DFT results

Formula & Space group & Case & Theory & Result \\
\hline
SrAl4S7 & Pmn21 & - & r2SCAN meta-GGA & first-order pressure coefficient of the electronic gap -225 meV/GPa; theoretical band-gap deformation potential dE_g/d ln V 4.50 eV; B 20.0 GPa \\
Si1−xGex (x = 0.15625)/Si1−xGex (x = 0.3125) interface (substrate: Si(001)) & - & - & HSE06 with spin–orbit coupling & conduction band offset E_c(Si0.6875Ge0.3125) − E_c(Si0.84375Ge0.15625) 0.058 eV; valence band offset E_v(Si0.84375Ge0.15625) − E_v(Si0.6875Ge0.3125) -0.163 eV; theoretical energy gap of Si0.84375Ge0.15625 1.001 eV; theoretical energy gap of Si0.6875Ge0.3125 0.896 eV \\
beta-sodium bisulfate & - & conduction electrons & r2SCAN with spin–orbit coupling & maximum PF/τ at 300 K 3.1 ×10¹⁰ W/(m K² s); maximum PF/τ at 600 K 8.6 ×10¹⁰ W/(m K² s); maximum PF/τ at 900 K 16 ×10¹⁰ W/(m K² s) \\
Cu2MgSiSe0.417S3.583 & Pmn21 & random alloy & r2SCAN meta-GGA & avg. NN spacing (Cu–Se) 2.42 Å; avg. NN spacing (Cu–S) 2.30 Å; avg. NN spacing (Mg–Se) 2.56 Å; avg. NN spacing (Mg–S) 2.46 Å; avg. NN spacing (Si–Se) 2.27 Å; avg. NN spacing (Si–S) 2.15 Å \\
Sc2Pt2Al & Immm & - & r2SCAN meta-GGA & stiffness matrix element C44 20.5 GPa; stiffness matrix element C55 37.4 GPa; stiffness matrix element C66 60.6 GPa \\
La4Ni2Zn3 & P2/m & (10-1) surface, ending in Ni over La & r2SCAN meta-GGA & work function Φ 2.79 eV \\
Al3GaO4 & No. 1 & -1.2% [001] uniaxial strain & r2SCAN meta-GGA & a-axis lattice constant 5.018 Å; unit-cell parameter b 5.019 Å; unit-cell edge length c 5.582 Å; ρ_calc 3.026 g/cm³; mean nearest-neighbor separation 1.802 Å; min. Ga–1NN distance 1.929 Å \\
VW4Cr5 & No. 123 & - & r2SCAN meta-GGA & ε_2 at 0.5 eV excluding the intraband (Drude) term 49; ε_2 at 0.75 eV excluding the intraband (Drude) term 31; ε_2 at 1 eV excluding the intraband (Drude) term 32; ε_2 at 1.25 eV excluding the intraband (Drude) term 35; ε_2 at 1.5 eV excluding the intraband (Drude) term 40; ε_2 at 2 eV excluding the intraband (Drude) term 34 \\
Rh2GaSn & No. 123 & - & r2SCAN meta-GGA & stiffness matrix element C11 307 GPa; stiffness matrix element C12 101 GPa; stiffness matrix element C13 144 GPa; stiffness matrix element C33 258 GPa; stiffness matrix element C44 36.3 GPa; stiffness matrix element C66 35.9 GPa \\
Tl2Cr2PbO8 & No. 166 & neutral antisite Cr on the Tl sublattice (CrTl), supercell size: 26 atoms & DD-RSH-CAM & theoretical widest gap in the density of states around E_F 2.199 eV; theoretical HOMO-LUMO gap 2.199 eV; total spin moment m_s of the cell 5 Bohr magnetons; largest atomic spin magnetic moment 2.407 Bohr magnetons \\
Zn6S3Se2Te & No. 156 & +0.75% biaxial strain parallel to (0001) & Stillinger-Weber (force field) & average volume per atom 22.7 A^3/atom \\
CsAuO & No. 139 & - & HSE06 hybrid DFT & theoretical E_g 2.47 eV \\
RhPd2AgIn4 & R-3m & - & r2SCAN meta-GGA & Re(ε) at 633 nm -4.9; ε_2 at 633 nm 12 \\
Rb2TaNiS4 & No. 70 & - & r2SCAN+rVV10 & net spin moment 0.12 Bohr magnetons per atom \\
Sc6PtGa2 & No. 71 & - & r2SCAN meta-GGA & unscreened plasma frequency 1.87 eV; rms band velocity at the Fermi level 2.12 ×10⁵ m/s; interconnect figure of merit ρλ 34.1 ×10⁻¹⁶ Ω m²; ħω_p,min 0.98 eV; maximum plasma frequency 2.37 eV; resistivity scaling figure of merit ρλ for the best axis 25.8 ×10⁻¹⁶ Ω m² \\
Ba2AgPuS5 & Cmc21 & - & r2SCAN+rVV10 & E_F-referenced center of mass of the occupied Pu 5f partial DOS -1.32 eV; S 3p orbital occupancy per atom 4.9; E_F-referenced center of mass of the occupied S 3p partial DOS -1.89 eV \\